DFT results

[DFT-r2SCAN] Ni5Al3Si2 (space group Cmcm): hull distance = 30 meV per atom, E_coh per atom = 4.91 eV atom⁻¹, density of states at the Fermi energy = 0.33 per eV per atom, band value of the electronic specific heat coefficient = 7.7 mJ/(mol K²), D_calc = 5.89 g cm⁻³
[DFT-r2SCAN] beta-Zr2N2S: heat capacity at constant volume (50 K) = 10.5 J/(mol K), heat capacity at constant volume (100 K) = 38.5 J/(mol K), heat capacity at constant volume (200 K) = 77.0 J/(mol K), heat capacity at constant volume (298 K) = 96.5 J/(mol K), heat capacity at constant volume (600 K) = 116.0 J/(mol K), heat capacity at constant volume (1000 K) = 121.5 J/(mol K)
[DFT-r2SCAN] Fe2Rh3Ir3 (space group Pmmm): hull distance = 31 meV per atom, E_coh per atom = 5.98 eV atom⁻¹, density of states at the Fermi energy = 0.85 per eV per atom, band value of the electronic specific heat coefficient = 16.08 mJ/(mol K²), D_calc = 15.22 g cm⁻³, formation energy with SOC = -0.105 eV atom⁻¹
[harmonic phonons (r2SCAN+U, with PBEsol+U's Born charges)] SrNi2V2O8 (space group I4_1cd): ratio of upper to lower edge of the lowest phonon band gap (r2SCAN+U, 1 if no gap) = 1.58, phonon zero-point energy EZP from r2SCAN with a Hubbard U correction = 70.3 meV per atom, S_vib (298 K, r2SCAN+U) = 255 J/(mol K), phonon heat capacity at 298 K in the harmonic approximation (r2SCAN+U) = 243 J/(mol K)